DFT results

According to r2SCAN, As2 Ni4 Tb1 in P4_2/mnm has an unscreened intraband plasma energy of 2.93 eV, a minimum Drude plasma frequency over polarization directions of 2.55 eV, a lowest bulk plasmon energy of 18.56 eV, a −ε′/ε″ (633 nm) of 0.15, an absorptance averaged over the solar spectrum in the opaque limit of 44 % and a luminous transmittance T_lum for a 10 nm thin film of 34 %.
At the r2SCAN level, Pt6 Sn1 Zn1 in P4/mmm shows an unscreened intraband plasma energy of 4.25 eV, a lowest bulk plasmon energy of 22.81 eV, an absorptance averaged over the solar spectrum in the opaque limit of 39 %, a luminous transmittance T_lum for a 10 nm thin film of 11 %, a hyperbolic window width of 0.00 eV and an average imaginary part of the interband relative permittivity (800–2500 nm) of 29.
According to r2SCAN, Fe1 Pt1 Rh1 W1 in I-4m2 has an unscreened intraband plasma energy of 4.92 eV, a minimum Drude plasma frequency over polarization directions of 4.83 eV, an absorptance averaged over the solar spectrum in the opaque limit of 41 %, a luminous transmittance T_lum for a 10 nm thin film of 13 %, a hyperbolic window width of 0.00 eV and an average imaginary part of the interband relative permittivity (800–2500 nm) of 30.
According to r2SCAN, Hf1 Sn6 Ta6 in P6/mmm has an unscreened intraband plasma energy of 2.91 eV, a minimum Drude plasma frequency over polarization directions of 2.53 eV, a lowest bulk plasmon energy of 17.93 eV, an absorptance averaged over the solar spectrum in the opaque limit of 45 %, a luminous transmittance T_lum for a 10 nm thin film of 23 % and a hyperbolic window width of 0.00 eV.
At the r2SCAN level, Mo7 Nb9 in Pm-3m shows an unscreened intraband plasma energy of 7.94 eV, a lowest bulk plasmon energy of 10.98 eV, a −ε′/ε″ (633 nm) of 0.15, an absorptance averaged over the solar spectrum in the opaque limit of 31 %, a luminous transmittance T_lum for a 10 nm thin film of 19 % and an average imaginary part of the interband relative permittivity (800–2500 nm) of 31.
At the r2SCAN level, Hf2TaB6 in P6/mmm shows an unscreened intraband plasma energy of 6.99 eV, a lowest bulk plasmon energy of 22.65 eV, a −ε′/ε″ (633 nm) of 0.10, an absorptance averaged over the solar spectrum in the opaque limit of 38 %, a luminous transmittance T_lum for a 10 nm thin film of 31 % and a hyperbolic window width of 0.00 eV.
According to r2SCAN, Au1 Pt3 Si4 Sr2 in P-4m2 has an unscreened intraband plasma energy of 4.77 eV, a minimum Drude plasma frequency over polarization directions of 2.35 eV, a lowest bulk plasmon energy of 15.57 eV, a −ε′/ε″ (633 nm) of 0.73, an absorptance averaged over the solar spectrum in the opaque limit of 35 % and a luminous transmittance T_lum for a 10 nm thin film of 38 %.
At the r2SCAN level, Al1 B6 Hf2 in P6/mmm shows an unscreened intraband plasma energy of 5.48 eV, a minimum Drude plasma frequency over polarization directions of 5.34 eV, a lowest bulk plasmon energy of 22.63 eV, an absorptance averaged over the solar spectrum in the opaque limit of 47 %, a luminous transmittance T_lum for a 10 nm thin film of 25 % and a hyperbolic window width of 0.00 eV.